Simulation summary

orthorhombic CaMgPt₂ (space group Pmmm, #47) by r²SCAN => ⟨q_Bader⟩(Ca) 1.35 e, ⟨q_Bader⟩(Mg) 1.63 e, ⟨q_Bader⟩(Pt) -1.49 e
Y6BiP3S2 (space group C2/m) by r²SCAN => ⟨q_Bader⟩(Y) 1.80 e, ⟨q_Bader⟩(Bi) -1.65 e, ⟨q_Bader⟩(P) -2.01 e, ⟨q_Bader⟩(S) -1.57 e
trigonal BaScHO₂ (space group P3₂21, #154) by r²SCAN => ⟨q_Bader⟩(Ba) 1.53 e, ⟨q_Bader⟩(Sc) 2.00 e, ⟨q_Bader⟩(O) -1.41 e, ⟨q_Bader⟩(H) -0.71 e
tetragonal Ti₂VGa (space group P4₂/mmc, #131) by r²SCAN => ⟨q_Bader⟩(Ti) 0.71 e, ⟨q_Bader⟩(V) 0.17 e, ⟨q_Bader⟩(Ga) -1.59 e
monoclinic MgPdZn₆ (space group C2/m, #12) by r²SCAN => ⟨q_Bader⟩(Mg) 1.59 e, ⟨q_Bader⟩(Pd) -0.83 e, ⟨q_Bader⟩(Zn) -0.13 e
orthorhombic SrZnO₂ (space group Pna2₁, #33) by r²SCAN => ⟨q_Bader⟩(Sr) 1.56 e, ⟨q_Bader⟩(Zn) 1.22 e, ⟨q_Bader⟩(O) -1.39 e
triclinic LiAsSe₂ (space group P1, #1) by r²SCAN => ⟨q_Bader⟩(Li) 0.90 e, ⟨q_Bader⟩(As) 0.58 e, ⟨q_Bader⟩(Se) -0.74 e
orthorhombic C₃H₇NO₄ (space group Pna2₁, #33) by r2SCAN+rVV10 => ⟨q_Bader⟩(C) 0.43 e, ⟨q_Bader⟩(H) 0.24 e, ⟨q_Bader⟩(O) -0.85 e, ⟨q_Bader⟩(N) 0.44 e